DFT results

ordered LaSb0.8P0.2 (I4/m, No. 87) was studied in r2SCAN+rVV10, where its cell volume (20 atoms) equals 667.2 Å³ and its volume per atom equals 33.36 Å³. Within MACE-MPA-0+D3(BJ) (machine-learned potential), Cd3Mg3S5Te (P3m1, No. 156) is found to have a cell volume (12 atoms) of 302.2 Å³. Within DFT (PBEsol), HfSi2 (hafnium disilicide) (P6222, No. 180) is found to have a cell volume of 141.9 Å³ and a number of atoms in the cell of 9. VSnS3Te (P3m1, No. 156) was studied in r2SCAN+D3(BJ), where its cell volume (Z = 1) equals 131.9 Å³ and its volume per atom equals 21.99 Å³. Within PET-OMat-S (machine-learned potential), Ba2PbBi2 (Cmc21, No. 36) is found to have a cell volume of 858.3 Å³, a number of atoms in the cell of 20 and a volume per atom of 42.92 Å³. Within DFT (r2SCAN), magnesium scandium sulfide thiospinel is found to have a cell volume of 1212 Å³ and a number of formula units Z of 8. Within DFT (r2SCAN), Li3Ru6Zn2P6 (I4/mmm, No. 139) is found to have a cell volume of 498.8 Å³ and a number of atoms in the cell of 34. Within DFT (r2SCAN), ScMgSn (Pnma, No. 62) is found to have a cell volume (12 atoms) of 274.4 Å³.